Computed values

Task: estimate the r2SCAN+rVV10 result for SnO in P6_3mc.
Answer: total energy with respect to the P4/nmm structure 571.1 meV atom⁻¹